DFT results

r²SCAN+U+rVV10 predicts that VBr2 in P-3m1 (at 300 K) has a lattice thermal conductivity of 9.6 W/(m K), an isotopically pure lattice thermal conductivity of 9.8 W/(m K), a lattice thermal conductivity in 100 nm grains of 6.7 W/(m K), a lattice thermal diffusivity of 6.3 mm²/s, an isochoric heat capacity of 1.54 MJ/(m³ K) and a heat capacity weighted anharmonic linewidth percent of frequency of 0.72. r²SCAN+rVV10 gives a (011)-oriented surface of BaTeSe3 in Pnma, #62 (a half-occupied layer of Te termination above Se) a tensile surface stress averaged over directions of 0.6 N/m. r²SCAN+rVV10 gives FeZn2CuTe4 in I-42m, #121 a volume of 27.2 Å³ per atom. hybrid DFT (HSE06) gives Al3Cu2Co in P3m1, #156 (remark: doubtful: it includes the strain energy of another functional's geometry) an energy of formation of -0.11 eV per atom. DFT (r2SCAN) gives Y5Si3 on top of Si(001), with segregated Li an interface energy of 0.22 J/m². DFT (PBEsol) predicts that a Nb_Ta center in MoTaAs4 in Cm, #8 (1/6 substitution) has a density of states within about 0.4 eV of the Fermi level of 0.423 states/eV per atom. r²SCAN+rVV10 with HSE06 band edges predicts that monolayer CdCl2 stacked on monolayer MoS2 (remark: this method failed a lab check: barrier for holes) has a hole barrier from the lower sheet into the upper of 2.68 eV. DFT (r2SCAN) gives BaIrSn3 in I4mm a bulk modulus of 73 GPa.